DFT results

ZrSeHI, nanosheet, 180°-twisted bilayer, Se-on-I stacking by r2SCAN+D3(BJ) -> bilayer binding energy 0.226 J/m2
HfSSe, nanosheet, parallel-stacked bilayer, Se on top of S by rev-vdW-DF2 -> bilayer binding energy 0.195 J/m2
PbAt2, sheet, two layers, turned 180°, At over a deeper At by SCAN+rVV10 -> bilayer binding energy 0.188 J/m2